First-principles data

- BaNi5Ga3 (Cmme): DFT-r2SCAN magnetic moment 0.00 μB/formula unit
- Ba4Nb3O10 (I4/mmm): DFT-r2SCAN total magnetic moment 0.00 μB/formula unit